compound	symmetry	method	result
yttrium copper germanide (YCu2Ge2)	No. 139	r²SCAN	unit cell volume (Z = 2) 166.9 Å³
Ba2Ca3Cs2H8S2	No. 139	r²SCAN	unit cell volume 726.9 Å³; number of formula units Z 2
Mg2Rh	C2/c	PBEsol	unit cell volume 194.9 Å³; number of atoms in the cell 12
B2 BeCo	-	r²SCAN	unit cell volume 17.03 Å³; number of atoms in the cell 2; volume per atom 8.517 Å³
CSi3	P-3m1	PBEsol	unit cell volume (Z = 2) 116.3 Å³; volume per atom 14.54 Å³
SmTl3 intermetallic	No. 221	r²SCAN	cell volume V 108.0 Å³; number of atoms in the cell 4
ZrTa2RuCo intermetallic	No. 123	PBE	volume of the unit cell (10 atoms) 166.0 Å³; volume per atom 16.60 Å³
orthorhombic SeSn	No. 62	r2SCAN+rVV10	volume of the conventional unit cell 215.4 Å³; number of atoms in the cell 8; volume per atom 26.92 Å³
C2Mo3N2Zr	No. 12	PBEsol	unit-cell volume (Z = 2) 169.9 Å³
rubidium potassium aluminum fluoride (Rb2KAlF6)	No. 225	r²SCAN	unit cell volume (Z = 4) 648.4 Å³
samarium nickel gallium germanide (Sm2NiGa9Ge2)	No. 129	r²SCAN	volume of the conventional unit cell (Z = 2) 519.7 Å³
rock-salt CTa	No. 225	LDA	unit cell volume (Z = 4) 86.06 Å³; volume per atom 10.76 Å³
NbW intermetallic	No. 221	rSCAN	volume of the unit cell (2 atoms) 33.66 Å³
gold tin antimonide (Au4SnSb)	No. 99	HSE06	cell volume (6 atoms) 124.7 Å³
AgNiAl2 intermetallic	No. 187	PET-OMat-S (machine-learned potential)	unit cell volume 58.46 Å³; number of atoms in the cell 4
B2CTa2W	No. 38	r²SCAN	unit cell volume 142.6 Å³; number of atoms in the cell 12
Sc3Au2Ga intermetallic	No. 123	SevenNet-l3i5 (machine-learned potential)	conventional cell volume (Z = 1) 118.1 Å³
Nb4MnFe3	Im-3m	r²SCAN	unit cell volume (Z = 2) 231.8 Å³; volume per atom 14.49 Å³
lanthanum magnesium nitride (La3MgN)	No. 123	PET-OMat-S (machine-learned potential)	unit cell volume (Z = 1) 135.1 Å³; volume per atom 27.02 Å³
calcium magnesium selenide (CaMgSe2)	No. 160	PET-MAD-S 1.6 (machine-learned potential)	volume of the conventional unit cell (hexagonal axes, Z = 3) 280.8 Å³
ferberite (FeO4W)	-	BEEF-vdW	unit cell volume 137.4 Å³; number of formula units Z 2
Sc2Hf4Al3 intermetallic	No. 193	PBEsol	conventional cell volume 353.3 Å³; number of formula units Z 2
copper cobalt oxide (Cu4CoO3)	No. 46	PBE+U	unit cell volume 434.6 Å³; number of atoms in the cell 32
R8 Ge	No. 148	PBEsol	cell volume V (hexagonal axes) 491.3 Å³; number of atoms in the cell 24